Simulation summary

Task: estimate the AMSET without the carriers' screening of phonons (r2SCAN's bands fitted to HSE06's, with spin-orbit coupling) result for Zn2SbAs [Pca21, orthorhombic] (temperature: 600, bands: hse06, carriers: holes, doping: 19).
Answer: mobility of holes at 600 K by AMSET 197 cm²/(V s), mobility of holes at 600 K by AMSET along the second-best axis 125 cm²/(V s), share of polar phonons in the pure crystal's scattering of holes at 600 K 97 %, rate at which polar phonons scatter holes in the pure crystal at 600 K 31.0 per ps, mobility with 10¹⁹ holes per cm³ at 600 K by AMSET 161 cm²/(V s) and conductivity with 10¹⁹ holes per cm³ at 600 K by AMSET 258 S/cm

Q: What does AMSET without the carriers' screening of phonons (r2SCAN's bands fitted to HSE06's, with spin-orbit coupling) give for Ca6Sn2NF [Fm-3m, cubic]?
A: The mobility of holes at 600 K by AMSET is 126 cm²/(V s), the peak power factor with holes at 600 K by AMSET is 15.7 μW/(cm K²), the Seebeck coefficient with 10¹⁹ holes per cm³ at 600 K by AMSET is 255 μV/K, the peak figure of merit with holes at 600 K for an assumed lattice is 0.59, the mobility of holes at 600 K by AMSET along the second-best axis is 126 cm²/(V s) and the rate at which polar phonons scatter holes in the pure crystal at 600 K is 69.9 per ps.